First-principles data

With r2SCAN+rVV10, we obtain for CsBa₄LaSi₆ (Pmmn) a total magnetic moment per formula unit of 0.00 μB.
Calculations on manganese copper nitride (P4̄m2) with DFT-HSE06 yield a total magnetic moment per formula unit of 0.00 μB.